Calculated properties

| crystal | space group | system | functional | remark | result |
|---|---|---|---|---|---|
| K2Zr(BO3)2 | R-3m, rhombohedral | beryllium incorporated on the boron sublattice | r2SCAN with HSE06 band edges | further charges may be stable | acceptor ionization energy (0/−) 1.06 eV; E_c − ε(0/−) 4.24 eV |
| Rb2MoAs2O9 | P-1, triclinic | - | r2SCAN | - | K/μ 1.78; longitudinal speed of sound 3.53 km s⁻¹; transverse sound velocity 2.00 km s⁻¹; average acoustic velocity 2.22 km s⁻¹; θ_Debye 257 K; minimum lattice thermal conductivity κ_min 0.63 W m⁻¹ K⁻¹ |